Simulation summary

Formula & Symmetry & Case & Functional & Remark & Result \\
\hline
monoclinic Al$_{10}$Si$_2$O$_{19}$ & Pm, monoclinic & - & DFT (r2SCAN) & - & formation energy -3.2 eV/atom \\
In0.25Ga0.75As0.1875Sb0.8125/Al0.25Ga0.75Sb on GaSb(001) & - & - & HSE06+SOC & - & electron barrier from the first layer into the second 0.479 eV; hole barrier from the first layer into the second 0.0656 eV; theoretical first layer's gap 0.335 eV; theoretical second layer's gap 0.880 eV \\
rhombohedral Hf$_3$Rh$_4$Zn & R$\bar{3}$m, rhombohedral & - & DFT (r2SCAN) & - & resistivity times mean free path along worst axis 10.7 ×10⁻¹⁶ Ω m² \\
orthorhombic RbLiHfS$_3$ & Cmcm, orthorhombic & lithium-site magnesium & DD-RSH-CAM & further charges may be stable & transition level above valence band (+1/0) 3.11 eV; transition level below conduction band (+1/0) 0.02 eV \\